DFT results

When Hf2TiSiO8 (I-4m2) is calculated with HSEsol (remark: doubtful: it includes the strain energy of another functional's geometry), the mixing energy relative to HfSiO4 and HfTiO4 in the I41/amd structure is 10.65 meV atom⁻¹.